DFT results

At the r2SCAN level, the (101) surface of BaTi2As2O (P4/mmm) (ending in TiO over As and, on the other side, ending in As over BaTi) shows an average surface energy of the two slab faces of 0.92 J/m^2 and a tensile surface stress averaged over both faces and all in-plane directions of 1.5 N/m.
According to PET-OMat-S (machine-learned potential), KCaSbCl₆ (No. 149) has an isotropic shear modulus μ (Hill approximation) of 5.16 GPa, an E_Hill of 13.63 GPa, an elastic stiffness coefficient c11 of 27.54 GPa, an elastic stiffness coefficient c12 of 15.36 GPa, an elastic stiffness coefficient c13 of 8.16 GPa and an elastic stiffness coefficient c33 of 11.70 GPa.
At the r2SCAN+rVV10 with HSE06 band edges level, AlSb(110) covered by trigonal GeO₂(101̄1) shows a valence band discontinuity ΔEv (positive if higher in GeO₂) of -3.60 eV and a conduction band discontinuity ΔEc (positive if higher in GeO₂) of 0.28 eV.
At the r2SCAN level, Pd₅SbP (No. 123) shows an unscreened free-carrier plasma energy ħω_p of 4.72 eV, a lowest of the three principal unscreened plasma energies of 4.62 eV, a lowest bulk plasmon energy of 16.25 eV, a solar absorptance of an opaque sample of 42 %, a daylight transmission at 10 nm thickness of 24 % and a width of the energy range where the principal components of Re ε differ in sign of 0.00 eV.
According to r2SCAN, ordered Nb₀.₅Ta₀.₅Al₃ (No. 12) (remark: doubtful) has an electron-phonon coupling strength λ of 0.104 and an electron mean free path at 300 K of 39.27 nm.
At the PBEsol level, Si5Se7 (C2/m) shows a computed band gap of 0.0 eV.
According to r2SCAN, Pd₄AuAs (No. 12) has an unscreened free-carrier plasma energy ħω_p of 3.71 eV, a lowest of the three principal unscreened plasma energies of 3.00 eV, a localized surface plasmon resonance quality factor −ε1/ε2 at 633 nm of 0.26, a solar absorptance of an opaque sample of 37 %, a daylight transmission at 10 nm thickness of 24 % and a width of the energy range where the principal components of Re ε differ in sign of 0.00 eV.
At the r2SCAN+rVV10 level, the (211) face of Li₂BeI₄ (No. 82) shows a surface energy γ of 0.3 J/m^2.
According to r2SCAN, TiCuSi2 (P4/nmm) has a principal EFG component Vzz at the Ti site of -0.69 ×10²¹ V/m², an electric field gradient asymmetry η at the titanium nucleus of 0.00, a magnitude of the Ti quadrupole coupling constant of 4.10 MHz, a highest zero-field quadrupole resonance frequency of the Ti nuclei of 0.879 MHz, a principal EFG component Vzz at the Cu site of 0.70 ×10²¹ V/m² and an electric field gradient asymmetry η at the copper nucleus of 0.00.
At the r2SCAN level, BaYMgNbO₆ (No. 1) shows a refractive index for light polarized at θ = 35° from z and φ = 96° from x of 2.050, a refractive index for light polarized at θ = 57° from z and φ = −104° from x of 2.077 and a refractive index for light polarized at θ = 81° from z and φ = −8° from x of 2.103.
According to Meep, on r2SCAN, V₆AlSn (No. 200) has an extinction ratio of the wire grid at 365 nm of 32.2 dB and a TM transmittance of the wire-grid polarizer at 365 nm of 67 %.
At the HSE06 level, CsFeF₃ (No. 15) shows a computed band gap of 4.0 eV.
According to r2SCAN, Pa₂FePt₃Si₄ (No. 115) has a shortest Pt–Si bond length of 2.40 Å, a shortest Fe–Si bond length of 2.42 Å and a shortest Pa–Fe bond length of 3.11 Å.
According to r2SCAN+rVV10, Y8Sn3BiTe4 (R-3m) has an unscreened free-carrier plasma energy ħω_p of 2.73 eV, a lowest bulk plasmon energy of 15.00 eV, a solar absorptance of an opaque sample of 61 %, a daylight transmission at 10 nm thickness of 37 %, a width of the energy range where the principal components of Re ε differ in sign of 0.00 eV and an average imaginary part of the interband relative permittivity (800–2500 nm) of 8.3.
According to r2SCAN, Cu₂AgNi₃O₆ (No. 12) has an avg. distance from Cu to its 2 NNs of 1.838 Å and an avg. distance from Ag to its 2 NNs of 2.013 Å.
At the r2SCAN level, Ga₃AlAs₃Sb (No. 160) (+1.2% shear strain between [0001] and [1-100]) (remark: without LO-TO splitting) shows a top zone-centre optical mode of 341 cm^-1.